Simulation summary

At the HSE06 level, Ti2Te (P63/mmc) (remark: without LO-TO splitting) shows a highest zone-center phonon of 336 cm-1.

According to r2SCAN, TbZnPO (R-3m, rhombohedral) (remark: 4f levels left out) has an energy above hull of 0.0 meV/atom and a density of 6.81 g/cm³.

At the HSE06 level, Co3MnS4 (P-43m) shows a calculated band gap of 1.7 eV.

At the r2SCAN+U+rVV10 level, Mn3TiO8 (R-3m, rhombohedral) shows a field gradient Vzz (Mn) of 2.52 ×10²¹ V/m², a field gradient's asymmetry (Mn) of 0.19, a quadrupole coupling size (Mn) of 20.1 MHz, a highest NQR line (Mn) of 6.00 MHz, a field gradient Vzz (Ti) of 5.87 ×10²¹ V/m² and a field gradient's asymmetry (Ti) of 0.00.

At the r2SCAN level, HfPd9In2 (P4/mmm) shows a mean Bader basin volume (Hf) of 12.2 Å³, a mean Bader basin volume (Pd) of 16.6 Å³ and a mean Bader basin volume (In) of 14.8 Å³.

At the r2SCAN level, GdIrGe2 (Immm, orthorhombic) shows a states at Fermi level with spin-orbit coupling of 0.32 per eV per atom.

At the r2SCAN level, Ag6ZnGa8 (R-3, rhombohedral) shows a permittivity at 633 nm (ε1) of -22 and a permittivity at 633 nm (ε2) of 27.

According to DD-RSH-CAM, a calcium self-interstitial in CaF2 (Fm-3m, cubic) has a zero phonon line (hole capture at charge +1) of 11.75 eV, a relaxation energy (hole capture at charge +1) of 1.33 eV, a mean phonon energy (hole capture at charge +1) of 53 meV, a lower bound on the Huang Rhys factor (hole capture at charge +1) of 25.4, a classical barrier to nonradiative capture (hole capture at charge +1) of 20.32 eV and an emission peak if radiative (hole capture at charge +1) of 10.41 eV.

At the HSE06 level, CuAlTe2 (Pm) shows an electronic permittivity of 7.32, a refractive index of 2.71, a birefringence of 0.265, a reflectance below the gap of 0.212 and an electronic polarisability of 17.1 Å³ per formula unit. In experiments on CuAlTe2 (chalcopyrite, I-42d), the refractive index is 3.3.

According to r2SCAN, Bi6MgO7(PO4)2 (C2, monoclinic) has an elastic constant (C46) of 7.8 GPa.

According to r2SCAN, RbNaMgP2O7 (Cmc21, orthorhombic) has an electron effective mass of 0.57 m_e.

At the r2SCAN level, LiYAuGa (F-43m, cubic) shows a nearest neighbours (Li–Ga) of 2.87 Å, a nearest neighbours (Li–Y) of 2.87 Å and a nearest neighbours (Y–Au) of 2.87 Å.

At the r2SCAN level, LaScNi2As2 (P-3m1, trigonal) shows an interband ε2 (3 eV) of 11 and an interband ε2 (5 eV) of 6.7.

At the HSE06 level, InB2N2P (P3m1, trigonal) shows a calculated band gap of 0.0 eV.

According to r2SCAN+rVV10, the (101) face of Ag2MgGeS4 (I-4, tetragonal) (remark: may be polar) has a surface energy of 0.6 J/m2.

According to r2SCAN, Rb3SbS3 (P213, cubic) has a formation energy of -1.2 eV/atom.

According to r2SCAN, V4CuGaC2 (P-6m2, hexagonal) has a formation energy of -0.4 eV/atom.

According to HSE06, CdZnI4 (P-43n) has a calculated band gap of 3.9 eV.

At the r2SCAN with HSE06 band edges level, Mg on Te's site in MgTe2O5 (Pbcn) (remark: further charges may be stable) shows an emission width at 300 K (electron capture at charge -1) of 0.59 eV.

At the r2SCAN level, Ac2UO6 (Immm, orthorhombic) shows a volume of 15 Å³/atom.

At the BLYP level, MoNi5 (Cmmm, orthorhombic) (remark: doubtful: it includes the strain energy of another functional's geometry) shows a formation energy of 0.0 eV/atom.

At the r2SCAN level, SrCu2GeSe4 (I222, orthorhombic) shows a band centre from the valence band top (filled shells, Se 4p) of -3.85 eV.

At the r2SCAN level, PuOs4P12 (Im-3) shows a states at the Fermi level per eV per atom of its element (Pu 6d) of 0.027, a states at the Fermi level per eV per atom of its element (Pu 5f) of 1.62, a states at the Fermi level per eV per atom of its element (Os 5d) of 0.088 and a states at the Fermi level per eV per atom of its element (P 3p) of 0.042.

According to r2SCAN, Na2MnN2 (Ibam, orthorhombic) has a mean spins with what they induce (Mn) of 1.71 μB.

According to r2SCAN+rVV10, cubic NaCl(100) grown on zinc-blende ZnTe(100) has a work of separation of 0.238 J/m², a shortest distance across of 2.59 Å and an interface dipole of -1.35 eV.

According to r2SCAN+rVV10, tetragonal SrHCl(001) grown on tetragonal SnO(001) has a work of separation of 0.18 J/m², a shortest distance across of 3.58 Å and an interface dipole of 0.12 eV.

According to PBEsol, TlSe-type TlInTe2 has a lowest optical phonon at the zone centre (negative if imaginary) of 23.58 cm⁻¹, a mean lattice thermal conductivity at 300 K of 0.483 W/(m K), a lattice thermal conductivity along the c axis at 300 K of 0.883 W/(m K) and a mean lattice thermal conductivity at 300 K with a single isotope of each element of 0.485 W/(m K). Measurements on it find a thermal conductivity of 0.46 W/(m K) (303 K, lattice part).

At the a search for other structures (r2SCAN, from learned potentials' guesses) level, FeCo3 (Fm-3m, cubic) shows a height above the crystal of the lowest other structure that a search finds of -20 meV per atom.

At the r2SCAN level, the (001) surface of LiZr2Ag2Al (P4/mmm) shows a surface energy of 0.8 J/m2.

At the r2SCAN+rVV10 level, ThTa6Cl18 (R-3, rhombohedral) shows an electrons per atom (filled shells, Th 6d) of 1.9, an electrons per atom (filled shells, Th 5f) of 0.6, a band centre from the valence band top (filled shells, Th 5f) of -4.14 eV, an electrons per atom (filled shells, Ta 5d) of 3.6, a band centre from the valence band top (filled shells, Ta 5d) of -3.38 eV and an electrons per atom (filled shells, Cl 3p) of 5.3.

At the HSE06 level, spinel HgCr2O4 shows a calculated band gap of 2.4 eV.

According to DD-PBE0, neutral antisite tin on the aluminum sublattice in SnAl2O4 (Ama2, orthorhombic) (42-atom cell) has a calculated widest gap near the Fermi level of 2.662 eV, a calculated gap between filled and empty levels of 2.662 eV, a net spin moment of the cell of 1 μB and a largest spin moment on one atom of 0.174 μB.